First-principles data

Within r²SCAN+rVV10, CdCsSb (P4/nmm) is found to have a unit cell volume (6 atoms) of 215.1 Å³. Within r²SCAN+rVV10, cubic GaAs is found to have a volume of the unit cell (8 atoms) of 180.1 Å³ and a volume per atom of 22.52 Å³. Within r2SCAN, Pd3Tl (P63/mmc) is found to have a unit-cell volume of 132.8 Å³, a number of formula units Z of 2 and a volume per atom of 16.60 Å³. Within PET-OMAD-S (machine-learned potential), Nb5TaN6 (Cm) is found to have a unit cell volume (Z = 2) of 250.7 Å³. Cs3Na3Lu2F12 (Ia-3d) was studied in r2SCAN, where its unit-cell volume equals 3174 Å³ and its number of formula units Z equals 8. Ge3Si (P-4m2) was studied in PBEsol, where its volume of the unit cell (4 atoms) equals 87.96 Å³. CaBaF4 (Cmcm) was studied in r2SCAN, where its volume of the conventional unit cell equals 447.7 Å³ and its number of formula units Z equals 4. BiIr4As3S4 (R3) was studied in PET-OMAD-S (machine-learned potential), where its unit-cell volume (hexagonal axes, 36 atoms) equals 609.7 Å³. Within SevenNet-0 (machine-learned potential), V2TiCN2 (P-6m2) is found to have a unit cell volume of 56.80 Å³, a number of atoms in the cell of 6 and a volume per atom of 9.466 Å³. hexagonal diamond Sn (P63/mmc) was studied in GFN1-xTB (tight binding), where its unit cell volume equals 138.1 Å³, its number of atoms in the cell equals 4 and its volume per atom equals 34.52 Å³. Within HISS, Hf6CNO (P312) is found to have a unit-cell volume of 139.8 Å³ and a number of atoms in the cell of 9. BaH2 (Fm-3m) was studied in PBEsol (remark: doubtful), where its unit cell volume (Z = 4) equals 244.6 Å³. Within PBEsol, Zn2MgO3 (Imm2) is found to have a cell volume (Z = 2) of 142.1 Å³ and a volume per atom of 11.85 Å³. CuAl2-type NiTa2 was studied in HISS, where its volume of the unit cell (Z = 4) equals 184.2 Å³. Within r²SCAN+U, Ti8BaO16 (C2/c) is found to have a cell volume V of 1226 Å³ and a number of atoms in the cell of 100. Hf2CaSnO6 (Amm2) was studied in PBE, where its cell volume V equals 288.5 Å³, its number of formula units Z equals 2 and its volume per atom equals 14.43 Å³. Al3La6S14 (P3) was studied in r2SCAN, where its unit-cell volume (Z = 1) equals 540.7 Å³ and its volume per atom equals 23.51 Å³. Within PBEsol, VMo2Si2 (P4/mbm) is found to have a cell volume of 137.2 Å³, a number of formula units Z of 2 and a volume per atom of 13.72 Å³. Within HSEsol, SnCu4Ni (F-43m) is found to have a volume of the unit cell (Z = 4) of 309.5 Å³. Within SevenNet-0 (machine-learned potential), Al4TaTi (Imma) is found to have a unit-cell volume of 386.8 Å³, a number of atoms in the cell of 24 and a volume per atom of 16.12 Å³. TlCs3I4 (R-3m) was studied in r2SCAN, where its unit cell volume (hexagonal axes, Z = 3) equals 1315 Å³. Within r2SCAN, Ga3Sc9O2 (P-3m1) is found to have a unit cell volume (14 atoms) of 248.6 Å³ and a volume per atom of 17.76 Å³. Ni2Er3GeP (Pbcm) was studied in PBE, where its volume of the conventional unit cell equals 511.8 Å³, its number of atoms in the cell equals 28 and its volume per atom equals 18.28 Å³. Within r²SCAN+D3(BJ), LaHCl2 (R3m) is found to have a unit cell volume (hexagonal axes, 12 atoms) of 272.7 Å³. Within SevenNet-l3i5 (machine-learned potential), In3P2As (P3m1) is found to have a conventional cell volume of 164.7 Å³ and a number of atoms in the cell of 6. Within r²SCAN+D3(BJ), C14H12N2Se4 (P-1) is found to have a cell volume (Z = 1) of 348.7 Å³ and a volume per atom of 10.90 Å³. Within r2SCAN, Cu12Ni6O (P21/m) is found to have a volume of the conventional unit cell of 424.8 Å³ and a number of atoms in the cell of 38. Within r²SCAN+rVV10, Tl3ZrSb3S8 (R-3m) is found to have a cell volume V (hexagonal axes, 45 atoms) of 1184 Å³. Within HSEsol+SOC, InPd (P63/mmc) is found to have a cell volume (4 atoms) of 78.42 Å³ and a volume per atom of 19.61 Å³. Within r²SCAN+rVV10, ZrLa2S5 (Pbam) is found to have a cell volume (16 atoms) of 361.9 Å³ and a volume per atom of 22.62 Å³. Cu2ScGaO4 (P312) was studied in PBE, where its unit cell volume equals 293.1 Å³ and its number of formula units Z equals 3. AuRb3KICl2 (Pm) was studied in MACE-MPA-0 (machine-learned potential), where its unit cell volume equals 325.0 Å³ and its number of formula units Z equals 1.